crystal	space group	theory	result
trigonal Rb3Am(PO4)2	P-3m1, no. 164	DFT-r2SCAN	electron occupation of the 4p subshell per rubidium atom 6.0; centroid of the occupied Rb 4p PDOS (E_VBM = 0) -10.76 eV; electron occupation of the 6d subshell per americium atom 1.3; centroid of the occupied Am 6d PDOS (E_VBM = 0) -5.43 eV; electron occupation of the 5f subshell per americium atom 6.2; centroid of the occupied Am 5f PDOS (E_VBM = 0) -0.55 eV
tetragonal AgAuIn	I4mm, no. 107	DFT-r2SCAN	electron occupation of the 4d subshell per silver atom 9.8; normalized first moment of the occupied Ag 4d projected density of states about E_F -5.05 eV; electron occupation of the 5d subshell per gold atom 9.7; normalized first moment of the occupied Au 5d projected density of states about E_F -4.70 eV; electron occupation of the 5s subshell per indium atom 1.4; normalized first moment of the occupied In 5s projected density of states about E_F -5.65 eV